{"formula": "Na2TaVSe4", "sg": "P-6m2", "case": "(11-20) surface, 6.9 Å film", "xc": "HSE06", "WF [eV]": 3.63}
{"formula": "Ba4AsP", "sg": "P4/mmm", "case": "(101) surface, 4.4 Å film", "xc": "r2SCAN+D3(BJ)", "WF [eV]": 2.10}
{"formula": "HfZr3N4", "sg": "R-3m", "case": "(10-11) face, outermost layer N, subsurface Zr and Hf", "xc": "r2SCAN", "WF [eV]": 3.97}
{"formula": "CeZnIn", "sg": "P63/mmc", "case": "(10-10) face, outermost layer ZnIn, subsurface 2 Ce", "xc": "r2SCAN", "WF [eV]": 4.47}
{"formula": "Zr5Sn3S", "sg": "P63/mcm", "case": "(11-22) face, outermost layer Sn, subsurface 2 Zr", "xc": "r2SCAN", "WF [eV]": 3.90}
{"formula": "CuHg2Te3", "sg": "Imm2", "case": "(130) face", "xc": "r2SCAN+rVV10", "WF [eV]": 5.23}
{"formula": "Y5ZrN6", "sg": "C2/m", "case": "(010) face, thickness t = 10.2 Å", "xc": "r2SCAN", "WF [eV]": 2.75}
{"formula": "La5CoAu2", "sg": "Pbam", "case": "(010) face, thickness t = 12.4 Å", "xc": "r2SCAN", "WF [eV]": 2.62}
{"formula": "HfMoN2", "sg": "Pnma", "case": "(010) surface, 7.5 Å film", "xc": "PBEsol", "WF [eV]": 3.99}
{"formula": "SmSnBi", "sg": "Cmcm", "case": "(021) face", "xc": "r2SCAN+rVV10", "WF [eV]": 4.43}
{"formula": "Sc2Zr2N3", "sg": "C2/m", "case": "(001) face, thickness t = 10.9 Å", "xc": "HSE06", "WF [eV]": 3.46}
{"formula": "VP2S6", "sg": "R3", "case": "2D sheet, 2L", "xc": "r2SCAN+D3(BJ)", "WF [eV]": 6.17}